{"compound": "rhombohedral Mg3Te4", "space_group": "R-3m", "method": "r2SCAN+rVV10", "magnetic moment per formula unit [μB]": 0.00}
{"compound": "orthorhombic Mn2OsSi", "space_group": "Pmmm", "method": "DFT (r2SCAN)", "remark": "doubtful; another spin order may be lower", "magnetic moment per formula unit [μB]": 2.0}
{"compound": "tetragonal KLiMgTe2", "space_group": "I-4m2", "method": "HSEsol", "magnetic moment per formula unit [μB]": 0.00}
{"compound": "L12 Ni3Au", "method": "WC", "remark": "another spin order may be lower", "magnetic moment per formula unit [μB]": 1.63}
{"compound": "HfSnS3", "space_group": "Pnma", "method": "r2SCAN+rVV10", "magnetic moment per formula unit [μB]": 0.00}
{"compound": "tetragonal La2GeTe4", "space_group": "I-42d", "method": "r2SCAN+rVV10", "magnetic moment per formula unit [μB]": 0.00}
{"compound": "tetragonal MoSiO5", "space_group": "P4/n", "method": "r2SCAN+rVV10", "magnetic moment per formula unit [μB]": 0.00}
{"compound": "Cs2AgTaS4", "space_group": "C2", "method": "r2SCAN+rVV10", "magnetic moment per formula unit [μB]": 0.00}
{"compound": "monoclinic NbNi2B2", "space_group": "C2/m", "method": "DFT (PBE)", "magnetic moment per formula unit [μB]": 0.00}
{"compound": "B2 TiN", "method": "DFT (PBE)", "magnetic moment per formula unit [μB]": 0.00}
{"compound": "rhombohedral FrGdV2O7", "space_group": "R3m", "method": "DFT (r2SCAN)", "remark": "the magnetic order is undecided", "magnetic moment per formula unit [μB]": 7.00}
{"compound": "Rb3TaO4", "space_group": "Cmc21", "method": "r2SCAN+rVV10", "magnetic moment per formula unit [μB]": 0.00}
{"compound": "black dioptase (CuSiO3)", "method": "r2SCAN+U", "magnetic moment per formula unit [μB]": 0.00}
{"compound": "trigonal NaAcMg4Zn12N12", "space_group": "P3", "method": "HSEsol", "magnetic moment per formula unit [μB]": 0.00}
{"compound": "La2Ir4BiSb3", "space_group": "P-4m2", "method": "DFT (r2SCAN)", "magnetic moment per formula unit [μB]": 0.82}
{"compound": "Fe2PtNi5", "space_group": "Pmmm", "method": "DFT (PBE)", "remark": "another spin order may be lower", "magnetic moment per formula unit [μB]": 9.50}
{"compound": "hexagonal FeHg2Al3Ga3", "space_group": "P-62m", "method": "DFT-LDA", "magnetic moment per formula unit [μB]": 0.31}
{"compound": "Ir4Co5", "space_group": "I4/mmm", "method": "HISS", "magnetic moment per formula unit [μB]": 11.15}
{"compound": "orthorhombic Ti2Si3", "space_group": "Pmmn", "method": "DFT (r2SCAN)", "magnetic moment per formula unit [μB]": 0.00}
{"compound": "rhombohedral Na5Sn2", "space_group": "R-3m", "method": "rev-vdW-DF2", "magnetic moment per formula unit [μB]": 0.00}
{"compound": "cubic SrRuO3", "method": "DFT (r2SCAN)", "magnetic moment per formula unit [μB]": 2.13}
{"compound": "MgNiRh2B", "space_group": "P2/m", "method": "DFT (r2SCAN)", "remark": "the magnetic order is undecided", "magnetic moment per formula unit [μB]": 0.00}
{"compound": "tetragonal NaPrO2", "space_group": "I4_1/amd", "method": "TASK", "remark": "other calculations of this phase find no net moment", "magnetic moment per formula unit [μB]": 2.0}
{"compound": "Ta3ReOs4B2", "space_group": "P4/mbm", "method": "DFT (PBE)", "magnetic moment per formula unit [μB]": 0.00}
{"compound": "triclinic CuMo3S4", "space_group": "P-1", "method": "r2SCAN+rVV10", "magnetic moment per formula unit [μB]": 0.00}
{"compound": "1T-HfSe2", "method": "r2SCAN+rVV10", "magnetic moment per formula unit [μB]": 0.00}
{"compound": "YMnSi", "space_group": "P4/nmm", "method": "RPBE", "remark": "other calculations of this phase find no net moment", "magnetic moment per formula unit [μB]": 1.86}
{"compound": "TiAl3-type VPt3", "method": "DFT (r2SCAN)", "remark": "other calculations of this phase find no net moment", "magnetic moment per formula unit [μB]": 1.05}
{"compound": "hexagonal MnCoSi", "space_group": "P-62m", "method": "DFT (r2SCAN)", "magnetic moment per formula unit [μB]": 4.3}
{"compound": "MoVS3Se", "space_group": "P3m1", "method": "DFT (r2SCAN)", "magnetic moment per formula unit [μB]": 0.91}
{"compound": "monoclinic Ag2Cr2SiS6", "space_group": "C2/m", "method": "MS1", "remark": "not the ground state", "magnetic moment per formula unit [μB]": 6.00}
{"compound": "orthorhombic Li2MnRhF7", "space_group": "Ima2", "method": "DFT (r2SCAN)", "magnetic moment per formula unit [μB]": 0.00}